Calculations on MgFeCrO$_{4}$ (P4$_{1}$22) (temperature: 300) with Boltzmann equation in r2SCAN+U (remark: without scattering by spins) yield an average κ$_{lat}$ (r2SCAN+U, 300 K) of 34.15 W/(m·K), a lowest directional κ$_{L}$ at 300 K (r2SCAN+U, phonon BTE) of 33.50 W/(m·K) and a κ$_{lat}$ anisotropy ratio (max/min) at 300 K from BTE calculations using r2SCAN with a Hubbard U correction of 1.06.

Calculations on Ca$_{2}$LaNi$_{2}$Pt$_{7}$ (R$\bar{3}$m) with r²SCAN yield a largest on-site spin moment (sphere-integrated) of 0.54 μ_B.

Calculations on AgCl2F4Ir (C2/m, No. 12) with r²SCAN yield a plasma frequency of 1.36 eV, a Fermi velocity v$_{F}$ (rms) of 1.80 ×10⁵ m/s, a product of resistivity and mean free path of 50.9 ×10⁻¹⁶ Ω m², a smallest principal plasma frequency of 0.77 eV, a largest principal value of ω$_{p}$ of 1.91 eV and a ρλ product along the best axis of 28.8 ×10⁻¹⁶ Ω m².

With r²SCAN, we obtain for Mg$_{2}$ZnSe$_{2}$S (Cmc2$_{1}$) a stiffness coefficient c$_{11}$ of 88.9 GPa, a stiffness coefficient c$_{12}$ of 47.3 GPa, a stiffness coefficient c$_{13}$ of 39.3 GPa, a stiffness coefficient c$_{22}$ of 87.1 GPa, a stiffness coefficient c$_{23}$ of 38.7 GPa and a stiffness coefficient c$_{33}$ of 91.3 GPa.

Calculations on Sr8AuBi5 (I-4) with r2SCAN shifted to the HSE06 gap + SOC yield a RI at 589 nm (polarization ⊥ c) of 3.56 and a refractive index for 589 nm light polarised parallel to the c-axis of 3.36.

With r²SCAN, we obtain for a (20$\bar{1}$)-oriented tantalum diantimonide surface (C2/m) a WF of 4.8 eV.

With r2SCAN and HSE06, we obtain for Cs2MnFe(CN)6 (Fm-3m) (remark: has imaginary modes) a high-frequency relative permittivity of 2.84, a refractive index n of 1.69, a birefringence Δn of 0.000, a normal-incidence reflectance below the band gap of 0.065, an electronic contribution to the polarizability of 26.2 Å³ per formula unit and a maximum polar LO phonon wavenumber of 2133 cm⁻¹.

Calculations on a substitutional bromine impurity at the tellurium site in CaTe$_{2}$ (Pa$\bar{3}$) (in the growth that favours it most) with r2SCAN+rVV10 with HSE06 band edges yield a formation energy in the +1 charge state with the Fermi level at the valence band maximum of 0.01 eV, a formation energy in the 0 charge state with the Fermi level at the valence band maximum of 0.81 eV and a formation energy in the -1 charge state with the Fermi level at the valence band maximum of 2.04 eV.

With r2SCAN with HSE06 band edges, we obtain for Ga on As's site in zinc-blende GaAs (F-43m) (remark: further charges may be stable) a transition level ε(0/1-) measured from the VBM of 0.50 eV, a transition level ε(0/1-) measured down from the CBM of 0.85 eV, a transition level ε(1-/2-) measured from the VBM of 0.87 eV and a transition level ε(1-/2-) measured down from the CBM of 0.49 eV.

With r²SCAN, we obtain for a (210)-oriented NbNiSi surface (Pnma) (no spin) a WF of 4.6 eV.

With HSE06, we obtain for TiTa$_{2}$Ge$_{2}$ (P4/mbm) a calculated VBM–CBM gap of 0.0 eV.

Calculations on Sr$_{2}$Au$_{4}$AlGe$_{3}$ (P$\bar{4}$m2) with r²SCAN yield a reflectivity at 450 nm of 49 %, a reflectivity at 550 nm of 50 %, a reflectivity at 633 nm of 54 % and a reflectivity at 650 nm of 56 %.

With r²SCAN, we obtain for SrMg$_{2}$InSn$_{2}$ (P$\bar{3}$m1) (remark: metallic, and in good metals electrons carry most of the heat) a K/μ of 4.40, a longitudinal speed of sound of 3.19 km/s, a transverse speed of sound of 1.33 km/s, an average acoustic velocity of 1.51 km/s, a Debye temperature T$_{D}$ of 149 K and a minimum lattice thermal conductivity κ$_{min}$ of 0.36 W/(m·K).

With r2SCAN with HSE06 band edges, we obtain for interstitial H in Cu2CdSnSe3S (Cm) (in the growth that favours it most) a formation energy in the +1 charge state with the Fermi level at the valence band maximum of 0.89 eV, a formation energy in the 0 charge state with the Fermi level at the valence band maximum of 1.62 eV and a formation energy in the -1 charge state with the Fermi level at the valence band maximum of 2.75 eV.

Calculations on amorphous SiO$_{2}$-B$_{2}$O$_{3}$ (molar ratio 75:25) with r2SCAN+rVV10 (remark: a learned potential made the glass) yield a longitudinal acoustic (LA) sound velocity v$_{LA}$ of 4.97 km/s and a shear wave speed of 2.92 km/s.

With r2SCAN with HSE06 band edges, we obtain for a calcium vacancy in ekanite (Ca$_{2}$ThSi$_{8}$O$_{20}$) (remark: further charges may be stable) an unpaired-spin count for q = -1 of 1 and an unpaired-spin count for q = -2 of 0.00.

With r²SCAN, we obtain for CaIrGe (P4/nmm) a stiffness coefficient c$_{11}$ of 187 GPa, a stiffness coefficient c$_{12}$ of 59.9 GPa, a stiffness coefficient c$_{13}$ of 49.7 GPa, a stiffness coefficient c$_{33}$ of 90.5 GPa, a stiffness coefficient c$_{44}$ of 41.3 GPa and a stiffness coefficient c$_{66}$ of 91.9 GPa.

Calculations on C2H10N2O6P2Zn2 (P21/c) with r2SCAN+rVV10 yield a shear elastic modulus of 13.3 GPa, an elastic modulus of 35.0 GPa, a negative ratio of transverse to axial strain of 0.32, a density ρ of 2.46 g cm⁻³, a bulk modulus under hydrostatic loading of 24.5 GPa and a Ranganathan–Ostoja-Starzewski anisotropy index of 4.1.

Calculations on Rb$_{3}$Li$_{2}$F$_{6}$ (Fmmm) with HSE06 yield a maximum absolute local magnetic moment on F (atomic-sphere integration) of 0.24 μ_B.

Calculations on CaNiAl4 (Cmcm) with r²SCAN yield a reflectivity at 450 nm of 59 %, a reflectivity at 550 nm of 58 %, a reflectivity at 633 nm of 61 % and a reflectivity at 650 nm of 61 %.

Calculations on Ca4Co3Ir3Pb2 (R-3m) (+1% biaxial strain in the (0001) plane) with SevenNet-0 (machine-learned potential) yield a volume of 19 Å³/atom.

With r2SCAN+rVV10, we obtain for BaSrNi (P21/m) a plasma frequency of 1.85 eV, a Fermi velocity v$_{F}$ (rms) of 2.84 ×10⁵ m/s, a product of resistivity and mean free path of 44.3 ×10⁻¹⁶ Ω m², a smallest principal plasma frequency of 1.20 eV, a largest principal value of ω$_{p}$ of 2.27 eV and a ρλ product along the best axis of 27.7 ×10⁻¹⁶ Ω m².

Calculations on C$_{18}$H$_{16}$FeNO$_{3}$Re (P$\bar{1}$) with r2SCAN+rVV10 yield a distance to the convex hull of 268 meV/atom, an E$_{coh}$ of 5.14 eV atom⁻¹, a density ρ of 2.22 g cm⁻³ and a spin-orbit-corrected formation energy per atom of -0.081 eV atom⁻¹.

Calculations on Zr$_{4}$MnPdP$_{2}$ (Pm) with PBEsol yield a density ρ of 7.115 g cm⁻³, a nearest-neighbor distance averaged over all atoms of 2.544 Å, an a-axis length of 5.312 Å, a b-axis length of 3.683 Å, a cell length c of 7.488 Å and a conventional unit-cell parameter β of 110.4 degrees.

Calculations on MgPtAs (F$\bar{4}$3m) with r²SCAN yield a ΔH$_{f}$ of -0.7 eV atom⁻¹.

With r2SCAN with HSE06 band edges, we obtain for Tm on Ce's site in ceria (CeO2) (Fm-3m) (in the growth that favours it most) (remark: further charges may be stable) a formation energy in the -1 charge state with the Fermi level at the valence band maximum of 2.44 eV.

Calculations on SrCu (R-3m) with r2SCAN+rVV10 yield a stiffness coefficient c$_{11}$ of 57.0 GPa, a stiffness coefficient c$_{12}$ of 22.5 GPa, a stiffness coefficient c$_{13}$ of 12.3 GPa, a stiffness coefficient c$_{33}$ of 36.4 GPa, a stiffness coefficient c$_{44}$ of 6.9 GPa and a stiffness coefficient c$_{14}$ of 2.6 GPa.

With HSE06 + SOC, we obtain for electrons in K2SnCl6 (P21/c) a maximum S²σ/τ at 300 K of 3.1 ×10¹⁰ W/(m K² s), a maximum S²σ/τ at 600 K of 8.6 ×10¹⁰ W/(m K² s) and a maximum S²σ/τ at 900 K of 14 ×10¹⁰ W/(m K² s).

With r2SCAN+rVV10, we obtain for ordered Sn$_{0.5}$Ge$_{0.5}$Se (Pmn2$_{1}$) a 4p-projected electron count per Se site in the occupied bands of 4.4 and an occupied Se 4p band centre relative to the VBM of -3.17 eV.

With r2SCAN+U, we obtain for Ba$_{3}$Fe$_{2}$GaO$_{9}$ (P$\bar{3}$m1) a compression modulus of 143 GPa.

Calculations on Y4AuAl12 (Im-3m) with r²SCAN yield an unscreened Drude plasma energy of 3.56 eV, an energy of the lowest plasmon mode of 14.66 eV, a Q$_{LSP}$ (−ε′/ε″) at 633 nm of 0.00, a solar absorptance α$_{s}$ (opaque) of 37 %, a visible light transmission (VLT) through a 10 nm film of 15 % and an absorptive part ε$_{2}$ of the interband dielectric function averaged from 800 to 2500 nm of 42.

With HSE03, we obtain for a neutral O vacancy (3-fold site) in La2ScPdO6 (C2/m) (30-atom cell) (remark: doubtful: the average over energy may be far from the value at the Fermi level itself, and can even change the other way) a D(E) averaged from about 0.4 eV below to about 0.4 eV above E$_{F}$ of 0.177 states/eV per atom.